First-principles data

Within DFT-LDA, a neutral Ca vacancy in double perovskite CaHe₂ZrF₆ (40-atom supercell) (remark: doubtful: the cell's symmetry or starting geometry may have kept it from a lower structure) is found to have a highest spin moment of any atom of 0.219 μB.
Within HSE06 hybrid DFT, rhombohedral CsEuS₂ (cesium europium sulfide) in R3̄m, rhombohedral is found to have a highest spin moment of any atom of 6.009 μB.
Within HSE03, tetragonal Mn-Pb-Al compound Mn₂PbAl in P4/mmm, tetragonal (remark: doubtful: the cells may differ in a second way, such as a distortion that only some of them made, so their differences needn't come from the stated change) is found to have a highest spin moment of any atom of 3.997 μB.
Within HSE06 hybrid DFT, triclinic InFeF₆ (indium iron fluoride) in P1̄, triclinic is found to have a highest spin moment of any atom of 4.290 μB.